Calculated properties

With r²SCAN, we obtain for MgIr2Si (P4/mmm) a permittivity at 633 nm (ε2) of 11. Calculations on SrLa₄Sb₅ (Immm) with r2SCAN+rVV10 yield a permittivity at 633 nm (ε1) of 5.7 and a permittivity at 633 nm (ε2) of 7.2.